| compound | space group | method | result |
|---|---|---|---|
| MgNi2IrO6 | R3 | r²SCAN | mean combined spin moment of each Ir atom and the polarization it induces 2.06 Bohr magnetons |
| Ba3Gd2O7 | I4/mmm | r²SCAN | mean combined spin moment of each Gd atom and the polarization it induces 5.99 Bohr magnetons |
| CaCoF4 | I4/mcm | r2SCAN+U | mean combined spin moment of each Co atom and the polarization it induces 3 Bohr magnetons |
| NaIrCl6 | C2/c | r2SCAN+rVV10 | mean combined spin moment of each Ir atom and the polarization it induces 2 Bohr magnetons |
| EuIrSiN | P4/nmm | r2SCAN+U | mean combined spin moment of each Eu atom and the polarization it induces 6.97 Bohr magnetons |
| Sr2Pb2GdCu3O8 | P4/mmm | r²SCAN | mean combined spin moment of each Gd atom and the polarization it induces 6.98 Bohr magnetons |
| Sc2MnAlC | P4/mmm | r²SCAN | mean combined spin moment of each Mn atom and the polarization it induces 3.04 Bohr magnetons |
| RbTcH2Cl8 | P-1 | r²SCAN | mean combined spin moment of each Tc atom and the polarization it induces 2 Bohr magnetons |
| ScMnP | P-62m | r²SCAN | mean combined spin moment of each Mn atom and the polarization it induces 2.89 Bohr magnetons |
| K2AgFeCl6 | P21/c | r2SCAN+U+rVV10 | mean combined spin moment of each Fe atom and the polarization it induces 5 Bohr magnetons |
| Zr2Co3Ni | R-3m | r²SCAN | mean combined spin moment of each Co atom and the polarization it induces 1.1 Bohr magnetons |
| Li5VCl8 | Cmmm | r2SCAN+U | mean combined spin moment of each V atom and the polarization it induces 2 Bohr magnetons |